First-principles data

With hybrid DFT (HSE06), we obtain for tetragonal Pd2CuMg [#123] a unit cell volume of 57.68 Å³ and a number of atoms in the cell of 4. With DFT-PBEsol, we obtain for trigonal CaAs2O6 [#162] a unit cell volume of 104.5 Å³, a number of formula units Z of 1 and a volume per atom of 11.61 Å³.